- Mo(110)/LaInO3(100): r2SCAN+rVV10 interface spacing 1.28 angstrom